monoclinic Rb7V2I5Br6 in C2/m, monoclinic was studied in r2SCAN+U, where its magnetization M equals 0.00 μ_B/atom.